First-principles data

compound & space group & method & result \\
\hline
V$_3$WSe$_8$ & Cm & r2SCAN+rVV10 & V-projected ⟨ω$_{ph}$⟩ 257 1/cm; W-projected ⟨ω$_{ph}$⟩ 148 1/cm; Se-projected ⟨ω$_{ph}$⟩ 172 1/cm \\
alpha-KAlH$_4$ & - & DFT-r2SCAN & K-projected ⟨ω$_{ph}$⟩ 94 1/cm; Al-projected ⟨ω$_{ph}$⟩ 231 1/cm; H-projected ⟨ω$_{ph}$⟩ 970 1/cm \\
CsLi$_2$BS$_3$ & Pnma & DFT-r2SCAN & Cs-projected ⟨ω$_{ph}$⟩ 47 1/cm; Li-projected ⟨ω$_{ph}$⟩ 337 1/cm; B-projected ⟨ω$_{ph}$⟩ 631 1/cm; S-projected ⟨ω$_{ph}$⟩ 224 1/cm \\
NaInO$_2$ & R$\bar{3}$m & DFT-r2SCAN & Na-projected ⟨ω$_{ph}$⟩ 205 1/cm; In-projected ⟨ω$_{ph}$⟩ 176 1/cm; O-projected ⟨ω$_{ph}$⟩ 397 1/cm \\
VBr$_2$ & P$\bar{3}$m1 & r2SCAN+U+rVV10 & V-projected ⟨ω$_{ph}$⟩ 196 1/cm; Br-projected ⟨ω$_{ph}$⟩ 125 1/cm \\
Bi$_2$NiGaO$_6$ & R3 & r2SCAN+U & Bi-projected ⟨ω$_{ph}$⟩ 108 1/cm; Ni-projected ⟨ω$_{ph}$⟩ 219 1/cm; Ga-projected ⟨ω$_{ph}$⟩ 221 1/cm; O-projected ⟨ω$_{ph}$⟩ 382 1/cm \\
K$_2$Ni(CO$_3$)$_2$·4H$_2$O & P2$_1$/c & r2SCAN+U+rVV10 & K-projected ⟨ω$_{ph}$⟩ 131 1/cm; Ni-projected ⟨ω$_{ph}$⟩ 216 1/cm; H-projected ⟨ω$_{ph}$⟩ 1686 1/cm; C-projected ⟨ω$_{ph}$⟩ 1000 1/cm; O-projected ⟨ω$_{ph}$⟩ 469 1/cm \\
ScCoC$_2$ & P4/nmm & DFT-r2SCAN & Sc-projected ⟨ω$_{ph}$⟩ 248 1/cm; Co-projected ⟨ω$_{ph}$⟩ 265 1/cm; C-projected ⟨ω$_{ph}$⟩ 589 1/cm \\
RbBeI$_3$ & C2/m & r2SCAN+rVV10 & Rb-projected ⟨ω$_{ph}$⟩ 53 1/cm; Be-projected ⟨ω$_{ph}$⟩ 408 1/cm; I-projected ⟨ω$_{ph}$⟩ 72 1/cm \\
MgCo$_3$MnO$_8$ & C2 & r2SCAN+U & Mg-projected ⟨ω$_{ph}$⟩ 268 1/cm; Co-projected ⟨ω$_{ph}$⟩ 356 1/cm; Mn-projected ⟨ω$_{ph}$⟩ 341 1/cm; O-projected ⟨ω$_{ph}$⟩ 514 1/cm \\
HgBeTe₂ & Pmc2₁ & r2SCAN+rVV10 & Hg-projected ⟨ω$_{ph}$⟩ 64 1/cm; Be-projected ⟨ω$_{ph}$⟩ 404 1/cm; Te-projected ⟨ω$_{ph}$⟩ 113 1/cm \\
β-Nb$_2$C & - & DFT-r2SCAN & Nb-projected ⟨ω$_{ph}$⟩ 200 1/cm; C-projected ⟨ω$_{ph}$⟩ 593 1/cm \\
FeB$_2$ & Pnma & DFT-r2SCAN & Fe-projected ⟨ω$_{ph}$⟩ 345 1/cm; B-projected ⟨ω$_{ph}$⟩ 581 1/cm \\
C$_{14}$H$_{14}$MnN$_2$O$_5$S$_2$ & C2/c & r2SCAN+rVV10 & N-projected ⟨ω$_{ph}$⟩ 707 1/cm; H-projected ⟨ω$_{ph}$⟩ 1666 1/cm; Mn-projected ⟨ω$_{ph}$⟩ 178 1/cm; C-projected ⟨ω$_{ph}$⟩ 852 1/cm; O-projected ⟨ω$_{ph}$⟩ 455 1/cm; S-projected ⟨ω$_{ph}$⟩ 312 1/cm \\
ZnTiTeO$_6$ & P$\bar{3}$1c & DFT-r2SCAN & Zn-projected ⟨ω$_{ph}$⟩ 129 1/cm; Ti-projected ⟨ω$_{ph}$⟩ 305 1/cm; Te-projected ⟨ω$_{ph}$⟩ 245 1/cm; O-projected ⟨ω$_{ph}$⟩ 469 1/cm \\
In$_3$CrF$_6$ & R$\bar{3}$ & r2SCAN+U & In-projected ⟨ω$_{ph}$⟩ 70 1/cm; Cr-projected ⟨ω$_{ph}$⟩ 326 1/cm; F-projected ⟨ω$_{ph}$⟩ 250 1/cm \\
GaAl$_2$Sb$_3$ & Cc & r2SCAN+rVV10 & Ga-projected ⟨ω$_{ph}$⟩ 163 1/cm; Al-projected ⟨ω$_{ph}$⟩ 280 1/cm; Sb-projected ⟨ω$_{ph}$⟩ 124 1/cm \\
Cs$_3$CoCl$_5$ & I4/mcm & r2SCAN+U+rVV10 & Cs-projected ⟨ω$_{ph}$⟩ 57 1/cm; Co-projected ⟨ω$_{ph}$⟩ 183 1/cm; Cl-projected ⟨ω$_{ph}$⟩ 137 1/cm \\
KCdAs & P4/nmm & r2SCAN+rVV10 & K-projected ⟨ω$_{ph}$⟩ 116 1/cm; Cd-projected ⟨ω$_{ph}$⟩ 93 1/cm; As-projected ⟨ω$_{ph}$⟩ 130 1/cm \\
YPSe3S & P-1 & r2SCAN+rVV10 & Y-projected ⟨ω$_{ph}$⟩ 136 1/cm; P-projected ⟨ω$_{ph}$⟩ 384 1/cm; Se-projected ⟨ω$_{ph}$⟩ 139 1/cm; S-projected ⟨ω$_{ph}$⟩ 253 1/cm \\
MgCuP & Pnma & DFT-r2SCAN & Mg-projected ⟨ω$_{ph}$⟩ 225 1/cm; Cu-projected ⟨ω$_{ph}$⟩ 119 1/cm; P-projected ⟨ω$_{ph}$⟩ 267 1/cm \\
CuCoFeF$_6$ & P4$_2$nm & r2SCAN+U & Cu-projected ⟨ω$_{ph}$⟩ 194 1/cm; Co-projected ⟨ω$_{ph}$⟩ 218 1/cm; Fe-projected ⟨ω$_{ph}$⟩ 223 1/cm; F-projected ⟨ω$_{ph}$⟩ 277 1/cm \\
CuInSe$_2$ & I$\bar{4}$2m & r2SCAN+rVV10 & Cu-projected ⟨ω$_{ph}$⟩ 131 1/cm; In-projected ⟨ω$_{ph}$⟩ 118 1/cm; Se-projected ⟨ω$_{ph}$⟩ 149 1/cm \\
Ba$_2$ScAsO$_6$ & Fm$\bar{3}$m & DFT-r2SCAN & Ba-projected ⟨ω$_{ph}$⟩ 127 1/cm; Sc-projected ⟨ω$_{ph}$⟩ 262 1/cm; As-projected ⟨ω$_{ph}$⟩ 292 1/cm; O-projected ⟨ω$_{ph}$⟩ 407 1/cm \\